Ta₃Ir₅ (Amm2)
functional: DFT-r2SCAN
volume per atom: 15.4 Å³/atom

Cu2In2Te3S (C2), Sn on In's site
functional: r²SCAN+rVV10 with HSE06 band edges
full width at half maximum of the emission band at 300 K for hole capture at charge 0: 0.26 eV

P3121 GaPO4(0001) on P63/mmc WS2(0001)
functional: r²SCAN+rVV10
work of separation: 0.02 J/m2
minimum interfacial distance: 2.57 Å
interface dipole potential step ΔV: 1.18 eV

NaMnBr₃ (R-3)
functional: r²SCAN+U+rVV10
electron effective mass for density of states calculations: 12 m0
effective conduction band density of states (300 K): 1.1e+21 cm^-3
energy distance to the next-lowest conduction band with the same spin orientation: 0.00 eV
hole effective mass mp*: 5.0 m0
valence-band density-of-states effective mass: 9.9 m0
300 K effective density of valence-band states NV: 7.8e+20 cm^-3

Ti2OF5 (P3221)
functional: r²SCAN+U
⟨q_Bader⟩(Ti): 2.37 e
⟨q_Bader⟩(O): -1.05 e
⟨q_Bader⟩(F): -0.74 e

Sr₅Ga₂Bi (I4/mcm)
functional: DFT-r2SCAN
heat of formation: -0.62 eV/atom

KCr₃S₅ (C2/m), T = 300 K
functional: DFT-r2SCAN
lattice thermal conductivity κL of an individual 100 nm crystallite along the a axis: 1.6 W/m·K
phonon thermal conductivity in the b direction inside one 100 nm grain: 8.4 W/m·K
lattice thermal conductivity along the c axis within a single 100 nm grain: 2.8 W/m·K

CuMnVO₄ (Cmcm)
functional: DFT-r2SCAN
G-modulus: 42 GPa
E: 114 GPa

Ta4C3 (R3m), (10-11) surface, ending in Ta over C and C and, on the other side, ending in Ta over C, Ta, Ta and C
functional: DFT-r2SCAN
average surface energy of the two slab faces: 2.70 J/m2
mean tensile surface stress averaged over in-plane directions: 2.8 N/m

WAl₂C₂O (R3m)
functional: r²SCAN, from the optical spectrum
intraband plasma energy ħω_p: 3.27 eV

Sn₂H₂Cl₄ (P2₁/c)
functional: rMS-RPBEl
directional harmonic mean hole mass ⟨1/mh*⟩⁻¹: 2.368 m0

Hf₂Ni–GaP (100) interface
functional: r²SCAN with HSE06 band edges
remark: this method failed its lab check
n-type Schottky barrier: 1.04 eV
p-type Schottky barrier: 1.20 eV

Ce₂Mn₂C₃ (C2/m)
functional: DFT-r2SCAN
⟨q_Bader⟩(Ce): 1.50 e
⟨q_Bader⟩(Mn): 0.79 e
⟨q_Bader⟩(C): -1.52 e

C₁₆H₁₃Cl₅CoN₄ (P-1)
functional: r²SCAN+rVV10
volume per atom: 11.4 Å³/atom

Mg₂TiIn₄ (I4/mmm)
functional: DFT-r2SCAN
free-carrier plasma energy without interband screening: 4.78 eV
lowest volume plasmon energy Ep: 12.16 eV
−ε1/ε2 at 633 nm: 0.04
solar absorptance αs (opaque): 38 %
T_lum (film thickness 10 nm): 13 %
spectral extent of optical hyperbolicity: 0.00 eV

Mn2Al3Si2 (Cm)
functional: DFT-r2SCAN
second-order elastic constant C46: 6.5 GPa

C₄H₈N₁₀O₈ (P-1), under biaxial strain of +3% in the (001) plane
functional: rVV10
strain energy: 1.599 meV atom⁻¹
mean in-plane normal stress in the tension-positive convention: 0.838 GPa

Na₂Li₆PtO₆ (R-3)
functional: DFT-r2SCAN
heat of formation: -1.70 eV/atom

MnPtZn2 (Pmmn)
functional: Meep, on r²SCAN
dense L/S contrast of the mask: 93.6 %
mask-induced best-focus difference between two pitches: 9.5 nm

NaYb(CO₃)F₂ (Pnma)
functional: DFT-r2SCAN
splitting between the top valence band and the next same-spin band: 0.00 eV
energy distance to the opposite-spin VBM: 0.14 eV

ordered Rb₀.₅K₀.₅TlBr₁.₅Cl₀.₅ (Pm)
functional: PET-MAD-S 1.6 (machine-learned potential)
bulk modulus B: 16 GPa

Y2TaIr3 (P63/mmc)
functional: DFT-r2SCAN
Re εr at 633 nm wavelength: 6.0
dielectric loss factor ε″ at 633 nm wavelength: 23

TbCu₄Au (F-43m)
functional: DFT-r2SCAN
G-modulus: 43.8 GPa
E: 118 GPa
Poisson's ratio: 0.35
ρ: 11.5 g cm⁻³
incompressibility K: 133 GPa
universal elastic anisotropy index: 0.03

cubic diamond (carbon), defect pair of a substitutional sulfur atom and a substitutional nitrogen atom (SC–NC)
functional: DFT-HSE06
remark: N_C–S_C(-1) has rearranged away from the named sites
(+/-) thermodynamic transition level above the valence band edge: 4.19 eV
(+/-) thermodynamic transition level below the conduction band edge: 1.11 eV